We ran HSE on monoclinic As2Ba2In2P2Sr (space group No. 8) and found that its mean distance from As to its nearest neighbour is 2.645 Å and its mean distance from P to its nearest neighbour is 2.575 Å.